We ran r²SCAN+U on a (102̄)-oriented surface of monoclinic AgZnNiF₆ (C2/c) (terminated by F over 2 F, F, AgZnNi and 2 F, from the bulk band edges) and found that its surface EA is 6.7 eV.
When a 2D sheet of Sn₂SSe₃ is calculated with PBEsol (remark: doubtful), the EA is 5.3 eV.
We ran r2SCAN on the (110) surface of Zn4OS3 (P-43m) (ending in Zn over 2 S, from the bulk band edges) and found that its surface EA is 5.0 eV.
We ran SCAN+rVV10 on a 2D sheet of monoclinic Hf₂Zr₂S₅Te₃ (Pm) (1L) and found that its surface EA is 5.2 eV.
We ran r²SCAN+rVV10 on a (001)-oriented surface of tetragonal Sr₅As₂OS (P4/mmm) (terminated by Sr over As, from the bulk band edges) and found that its surface EA is 1.8 eV.
We ran PBEsol on a sheet of ScTaO4 (P2/m) (3 layers) and found that its surface EA is 4.6 eV.
We ran HSE06 on a (101̄0)-oriented surface of rhombohedral BiScO₃ (bismuth scandate) (R3c) (terminated by O over O and BiSc, from the bulk band edges) and found that its surface EA is 2.2 eV.
We ran HSE06 on a (101̄)-oriented surface of monoclinic C₁₃H₁₁CdCl₂NO₅ (P2₁) (terminated by H over H (out of HCl), CN, H (out of C₂H), C₂H₂ (out of C₂H₃), 3 C, H, H (out of C₂H₃), 2 C (out of C₂H), Cl (out of HCl) and Cl, from the bulk band edges) and found that its surface EA is 1.2 eV.
When a (110)-oriented surface of monoclinic Cs₃AlO₃ (P2₁/c) (terminated by Cs (out of CsO) over O, Cs (out of CsO), O, Cs, Al and 2 O, from the bulk band edges) is calculated with r2SCAN, the surface EA is -0.8 eV.
When a (100)-oriented surface of orthorhombic HgCdTe₂ (Pmn2₁) (terminated by HgCdTe₂ over HgCdTe₂, from the bulk band edges) is calculated with HSE06, the surface EA is 4.7 eV.
When a (110)-oriented surface of stannite copper cadmium germanium selenide (I4̄2m) (terminated by Se over 2 Cu, from the bulk band edges) is calculated with HSE06, the surface EA is 5.2 eV.
When a (001)-oriented surface of tetragonal Zn₂GeSiP₄ (I4̄) (terminated by a half layer of P over ZnGe, from the bulk band edges) is calculated with HSE06, the surface EA is 4.0 eV.